crystal  space group  theory  result
Fe3Co3Pd2Ni4  Cm  PBEsol  volume of the conventional unit cell 273.5 Å³; number of atoms in the cell 24
SrCaAu2Ga2  C2/m  PBEsol  volume of the unit cell 269.8 Å³; number of atoms in the cell 12; volume per atom 22.48 Å³
chromium beryllium tin antimonide (CrBe₇Sn₈Sb₁₆)  I-4  r²SCAN  unit cell volume (64 atoms) 1837 Å³
tin oxide (SnO₂)  P3₂21  PET-MAD-S 1.6 (machine-learned potential)  volume of the conventional unit cell 151.1 Å³; number of atoms in the cell 9
beta-Li₃N  -  PBEsol+D3(BJ)  volume of the unit cell 65.06 Å³; number of atoms in the cell 8
In₃B₃N₅As  P3m1  PBE  cell volume (Z = 1) 148.1 Å³
cesium silver telluride (Cs₃AgTe)  P6₃/m  SevenNet-0 (machine-learned potential)  unit cell volume 504.2 Å³; number of formula units Z 2
lithium strontium indium antimonide (LiSr₂InSb₂)  Pmn2₁  PET-MAD-S 1.6 (machine-learned potential)  unit cell volume (12 atoms) 371.2 Å³; volume per atom 30.93 Å³
calcium hafnium fluoride (CaHfF₆)  Fm-3m  HSE06  unit cell volume 621.4 Å³; number of formula units Z 4
BaBi2S4  C2/c  r²SCAN  cell volume 3866 Å³; number of atoms in the cell 112; volume per atom 34.52 Å³
thallium lead iodide (TlPbI₃)  R-3  PBEsol  cell volume V (hexagonal axes) 1343 Å³; number of formula units Z 6
BiOS  I4/mmm  optB86b-vdW  unit cell volume (12 atoms) 226.9 Å³
Pb3ZnSTe3  R3m  PET-OMAD-S (machine-learned potential)  unit cell volume (hexagonal axes, 24 atoms) 684.5 Å³
scandium cadmium bismuth oxide (ScCd₂BiO₆)  R3  LDA  unit cell volume (hexagonal axes, 30 atoms) 379.7 Å³
indium scandium aluminum nitride (In₂ScAlN₄)  Cm  WC  unit-cell volume 223.8 Å³; number of atoms in the cell 16
calcium lead titanium oxide (CaPbTi₂O₆)  P4mm  SevenNet-l3i5+D3(BJ) (machine-learned potential)  unit cell volume (Z = 1) 122.5 Å³
sodium mercury bromide (NaHgBr₂)  R-3m  PBEsol  volume of the conventional unit cell (hexagonal axes) 332.2 Å³; number of formula units Z 3
cadmium zinc oxide (CdZnO₂)  P4/nmm  rev-vdW-DF2  cell volume (8 atoms) 114.6 Å³
Ba2PdUO6  Fm-3m  r2SCAN+U  unit cell volume (40 atoms) 620.4 Å³
InGaSbAs  R3m  SevenNet-0 (machine-learned potential)  cell volume (hexagonal axes) 714.8 Å³; number of formula units Z 6
intermetallic Ti₄NiIr  P4/mmm  r²SCAN  volume of the unit cell (Z = 1) 89.28 Å³; volume per atom 14.88 Å³
intermetallic Gd₃Ga₂  I4/mcm  r²SCAN  volume of the unit cell 2072 Å³; number of formula units Z 16; volume per atom 25.90 Å³
Cr  Im-3m  SevenNet-l3i5 (machine-learned potential)  cell volume V 23.22 Å³; number of atoms in the cell 2
AlInGa₆Te₆Se₂  Cm  rev-vdW-DF2  cell volume V 959.9 Å³; number of formula units Z 2; volume per atom 30.00 Å³
Al₂AsP  P-4m2  PET-OMat-S (machine-learned potential)  unit-cell volume 88.62 Å³; number of formula units Z 1
In₄PAs₂Sb  Pm  PBEsol  unit cell volume (8 atoms) 237.5 Å³
FeVN2  P63/mmc  r²SCAN  unit cell volume (Z = 2) 68.24 Å³; volume per atom 8.530 Å³
ZnAlAsSe  R3m  r²SCAN  conventional cell volume (hexagonal axes) 273.4 Å³; number of atoms in the cell 12; volume per atom 22.78 Å³
zirconium nickel arsenide (ZrNiAs)  Pnma  PBEsol  conventional cell volume 179.8 Å³; number of formula units Z 4
platinum molybdenum sulfide (PtMoS₄)  P312  r2SCAN+rVV10  cell volume (Z = 12) 1398 Å³; volume per atom 19.41 Å³
zinc aluminum rhodium oxide (ZnAl₂Rh₂O₇)  R3m  r²SCAN  unit cell volume (hexagonal axes, 36 atoms) 366.1 Å³
copper nickel bromide (Cu₃NiBr₈)  C2/m  r2SCAN+U+rVV10  unit cell volume 583.4 Å³; number of formula units Z 2